Computed values

Cu3Ta4 (No. 191) was studied in HSE, where its cell volume V equals 107.3 Å³ and its number of atoms in the cell equals 7.